Computed values

CrRh<sub>5</sub>Cu<sub>2</sub> [I4/mmm] was studied in DFT (r2SCAN), where its electronic DOS at the Fermi energy equals 0.86 per eV per atom.

Ti<sub>4</sub>ZnSi<sub>7</sub> [I-4m2] was studied in DFT (r2SCAN), where its electronic DOS at the Fermi energy equals 0.37 per eV per atom.